Simulation summary

- Ag4HfTe4 [I-42m], electrons in the conduction band: r²SCAN + spin-orbit coupling Seebeck coefficient S at T = 900 K and doping concentration 1e+18 cm⁻³ -725 μV K⁻¹, Seebeck coefficient S at T = 900 K and doping concentration 1e+19 cm⁻³ -527 μV K⁻¹, Seebeck coefficient S at T = 900 K and doping concentration 1e+20 cm⁻³ -330 μV K⁻¹, Seebeck coefficient S at T = 900 K and doping concentration 1e+21 cm⁻³ -143 μV K⁻¹
- AlGeP [P3m1], electrons: r²SCAN + spin-orbit coupling (remark: The undoped crystal's own electrons and holes change the coefficient by 10 μV/K or more up to 10¹⁸ per cm³ at 900 K, and the second set's often at heavier doping and lower temperature too. Those values hang on the gap, and on giving electrons and holes the same relaxation time. r2SCAN usually makes a gap too narrow. HSE06 gives these bands a gap of 1.20 eV) Seebeck coefficient S at T = 900 K and doping concentration 1e+18 cm⁻³ -569 μV K⁻¹, Seebeck coefficient S at T = 900 K and doping concentration 1e+19 cm⁻³ -476 μV K⁻¹, Seebeck coefficient S at T = 900 K and doping concentration 1e+20 cm⁻³ -284 μV K⁻¹, Seebeck coefficient S at T = 900 K and doping concentration 1e+21 cm⁻³ -121 μV K⁻¹
- IrSiTe [P2_1/c], electrons in the conduction band: HSE06 + spin-orbit coupling Seebeck coefficient S at T = 900 K and doping concentration 1e+18 cm⁻³ -776 μV K⁻¹, Seebeck coefficient S at T = 900 K and doping concentration 1e+19 cm⁻³ -580 μV K⁻¹, Seebeck coefficient S at T = 900 K and doping concentration 1e+20 cm⁻³ -382 μV K⁻¹, Seebeck coefficient S at T = 900 K and doping concentration 1e+21 cm⁻³ -190 μV K⁻¹
- GaVO4 [C2/m], electrons: r²SCAN + spin-orbit coupling Seebeck coefficient S at T = 900 K and doping concentration 1e+18 cm⁻³ -860 μV K⁻¹, Seebeck coefficient S at T = 900 K and doping concentration 1e+19 cm⁻³ -662 μV K⁻¹, Seebeck coefficient S at T = 900 K and doping concentration 1e+20 cm⁻³ -463 μV K⁻¹, Seebeck coefficient S at T = 900 K and doping concentration 1e+21 cm⁻³ -263 μV K⁻¹
- CaSn4Se5 [Immm], holes: r²SCAN + spin-orbit coupling (remark: The undoped crystal's own electrons and holes change the coefficient by 10 μV/K or more up to 10¹⁸ per cm³ at 300 K, up to 10¹⁹ at 600 K and up to 10¹⁹ at 900 K, and the second set's often at heavier doping and lower temperature too. Those values hang on the gap, and on giving electrons and holes the same relaxation time. r2SCAN usually makes a gap too narrow. HSE06 gives these bands a gap of 0.23 eV) Seebeck coefficient S at T = 900 K and doping concentration 1e+18 cm⁻³ 51 μV K⁻¹, Seebeck coefficient S at T = 900 K and doping concentration 1e+19 cm⁻³ 109 μV K⁻¹, Seebeck coefficient S at T = 900 K and doping concentration 1e+20 cm⁻³ 154 μV K⁻¹
- SrAlB3O7 [Cmme], electrons in the conduction band: r²SCAN + spin-orbit coupling Seebeck coefficient S at T = 900 K and doping concentration 1e+18 cm⁻³ -623 μV K⁻¹, Seebeck coefficient S at T = 900 K and doping concentration 1e+19 cm⁻³ -426 μV K⁻¹, Seebeck coefficient S at T = 900 K and doping concentration 1e+20 cm⁻³ -237 μV K⁻¹, Seebeck coefficient S at T = 900 K and doping concentration 1e+21 cm⁻³ -93 μV K⁻¹
- Ag2HgSnSe3S [Cm], holes: r²SCAN + spin-orbit coupling (remark: The undoped crystal's own electrons and holes change the coefficient by 10 μV/K or more up to 10¹⁸ per cm³ at 300 K, up to 10¹⁹ at 600 K and up to 10²⁰ at 900 K, and the second set's often at heavier doping and lower temperature too. Those values, of which some even have their sign reversed, hang on the gap, and on giving electrons and holes the same relaxation time. r2SCAN usually makes a gap too narrow. HSE06 gives these bands a gap of 0.57 eV) Seebeck coefficient S at T = 900 K and doping concentration 1e+18 cm⁻³ -64 μV K⁻¹, Seebeck coefficient S at T = 900 K and doping concentration 1e+19 cm⁻³ -12 μV K⁻¹, Seebeck coefficient S at T = 900 K and doping concentration 1e+20 cm⁻³ 266 μV K⁻¹, Seebeck coefficient S at T = 900 K and doping concentration 1e+21 cm⁻³ 166 μV K⁻¹
- stillwellite-type calcium borophosphate, electrons in the conduction band: HSE06 + spin-orbit coupling Seebeck coefficient S at T = 900 K and doping concentration 1e+18 cm⁻³ -550 μV K⁻¹, Seebeck coefficient S at T = 900 K and doping concentration 1e+19 cm⁻³ -353 μV K⁻¹, Seebeck coefficient S at T = 900 K and doping concentration 1e+20 cm⁻³ -169 μV K⁻¹
- Sr6Se5 [C2/m], electrons in the conduction band: HSE06 + spin-orbit coupling Seebeck coefficient S at T = 900 K and doping concentration 1e+18 cm⁻³ -376 μV K⁻¹, Seebeck coefficient S at T = 900 K and doping concentration 1e+19 cm⁻³ -403 μV K⁻¹, Seebeck coefficient S at T = 900 K and doping concentration 1e+20 cm⁻³ -262 μV K⁻¹, Seebeck coefficient S at T = 900 K and doping concentration 1e+21 cm⁻³ -89 μV K⁻¹
- AgH3C5O3S [P-1], hole transport: r²SCAN + spin-orbit coupling Seebeck coefficient S at T = 900 K and doping concentration 1e+18 cm⁻³ 760 μV K⁻¹, Seebeck coefficient S at T = 900 K and doping concentration 1e+19 cm⁻³ 562 μV K⁻¹, Seebeck coefficient S at T = 900 K and doping concentration 1e+20 cm⁻³ 363 μV K⁻¹, Seebeck coefficient S at T = 900 K and doping concentration 1e+21 cm⁻³ 162 μV K⁻¹
- MgZnS2 [Cm], holes: HSE06 + spin-orbit coupling Seebeck coefficient S at T = 900 K and doping concentration 1e+18 cm⁻³ 774 μV K⁻¹, Seebeck coefficient S at T = 900 K and doping concentration 1e+19 cm⁻³ 576 μV K⁻¹, Seebeck coefficient S at T = 900 K and doping concentration 1e+20 cm⁻³ 378 μV K⁻¹, Seebeck coefficient S at T = 900 K and doping concentration 1e+21 cm⁻³ 189 μV K⁻¹
- Y3IrO6 [R-3], hole transport: HSE06 + spin-orbit coupling (remark: The holes are so heavy that they may hop rather than move in bands, which the calculation assumes) Seebeck coefficient S at T = 900 K and doping concentration 1e+18 cm⁻³ 771 μV K⁻¹, Seebeck coefficient S at T = 900 K and doping concentration 1e+19 cm⁻³ 573 μV K⁻¹, Seebeck coefficient S at T = 900 K and doping concentration 1e+20 cm⁻³ 374 μV K⁻¹, Seebeck coefficient S at T = 900 K and doping concentration 1e+21 cm⁻³ 166 μV K⁻¹